First-principles data

crystal; symmetry; system; functional; remark; result; experiment
diamond (C); -; tin–germanium complex (Sn_C–Ge_C); r²SCAN; Ge_C–Sn_C(0) may not be converged; pairing energy for (Ge_C-Sn_C)^{0} formed from Ge_C^{0} + Sn_C^{0} (positive = bound) -3.55 eV; -
TbBi2O4Br; P4/mmm; Fe on Tb's site; DD-RSH-CAM; 4f levels left out; "ε(0/1-) − E_v 2.37 eV; E_c − ε(0/1-) 0.47 eV"; -
Sc2In2N3F3; C2; -; GGA-PBEsol; -; formation energy per atom -1.8 eV/atom; -
SrMgCu2Ga2; P-3m1; -; r²SCAN; -; calculated bandgap 0.0 eV; -
LaAu2In3; C2/m; -; r²SCAN; -; worst-axis ρ_0λ 50.0 ×10⁻¹⁶ Ω m²; -
ordered Mg0.5Hg0.5Te; I-42d; free carriers (electrons); HSE06 with spin–orbit coupling; -; (PF/τ)_max (900 K, abs(S) ≥ 100 μV/K) 6.6 ×10¹⁰ W/(m K² s); -
BaPdSi3; I4mm; -; r²SCAN; -; "root-mean-square displacement of Ba along one axis at 0 K 0.036 Å; root-mean-square displacement of Pd along one axis at 0 K 0.037 Å; root-mean-square displacement of Si along one axis at 0 K 0.055 Å"; -
Na2Cu(CO3)2·3H2O; P21/c; -; r2SCAN+U+rVV10; -; "energy above the convex hull 8 meV per atom; density 2.41 g/cm³"; density 2.31 g/cm³ (chalconatronite, calculated from X-ray cell)
Cs(NH3)2NH2; C222_1; -; r2SCAN+rVV10; -; "principal EFG component V_zz at the Cs site -8.22 ×10²¹ V/m²; asymmetry parameter of the electric field gradient at Cs 0.21; Cs quadrupolar coupling magnitude 0.682 MHz; highest pure quadrupole resonance frequency of cesium 0.145 MHz"; -
Li2SrAsH; Cmcm; -; r²SCAN; -; "energy above the convex hull 25 meV per atom; cohesive energy (E_coh) 2.92 eV/atom; density 3.42 g/cm³"; -
Mg2Rh5SiB2; P4/mbm; -; r²SCAN; metallic, and in good metals electrons carry most of the heat; "K/μ 2.04; longitudinal speed of sound 6.63 km s⁻¹; transverse wave speed c_T 3.61 km s⁻¹; Debye-averaged speed of sound 4.02 km s⁻¹; T_Debye 518 K; minimum lattice thermal conductivity 1.4 W/m-K"; -
BiAsSe3; R3m; -; BLYP+D3(BJ); -; lowest zone-centre optic mode frequency (negative when imaginary) 55.16 cm⁻¹; -